DFT results

| Compound | Space group | System | Method | Refractive index at λ = 589 nm from the Bethe–Salpeter equation | experiment |
|---|---|---|---|---|---|
| Mg$_2$RuH$_6$ | Fm$\bar{3}$m | at a pressure of 6 GPa | HSE06+BSE | 2.440 | - |
| β-MgCl$_2$ | P$\bar{3}$m1 | - | HSE06+BSE | 1.876 | MgCl2 (R-3m): refractive index = 1.675 (at 589 nm) |
| monoclinic Sc₂InAlGa₂N₆ | Pm | - | G0W0+BSE | 2.933 | - |